Calculated properties

Within DFT-PBEsol, monoclinic As4MoV in No. 8 is found to have an atomic volume of 16 A^3/atom.